formula	symmetry	method	result
C14 Laves phase Li2Ca	-	vdW-DF-cx	unit cell volume 333.0 Å³; number of atoms in the cell 12
orthorhombic Ni4AgGa	Cmmm	PBEsol	unit cell volume (12 atoms) 142.4 Å³
NiSc2O5	C2/m	r2SCAN+U	unit cell volume 339.5 Å³; number of formula units Z 4
HfTaC	Pnma	r²SCAN	unit cell volume 179.2 Å³; number of atoms in the cell 12
tetragonal GdSH	P4/nmm	r²SCAN	unit cell volume (6 atoms) 95.36 Å³
InAlAs2	P-6m2	PBEsol	unit cell volume 98.57 Å³; number of atoms in the cell 4
monoclinic Eu2Au2Sn5	P21/m	r²SCAN	unit cell volume 457.0 Å³; number of formula units Z 2; volume per atom 25.39 Å³
MgZnO2	R-3m	r²SCAN	unit cell volume (hexagonal axes) 114.1 Å³; number of formula units Z 3
trigonal PbSi2C3	P3m1	revTPSS	unit cell volume 76.58 Å³; number of formula units Z 1
tetragonal IrSn2	I4/mcm	HSE06	unit cell volume 234.9 Å³; number of atoms in the cell 12
MnIr	I41/amd	r²SCAN	unit cell volume (72 atoms) 979.9 Å³; volume per atom 13.61 Å³
trigonal InScN2	P3m1	PET-MAD-S 1.6 (machine-learned potential)	unit cell volume 59.85 Å³; number of formula units Z 1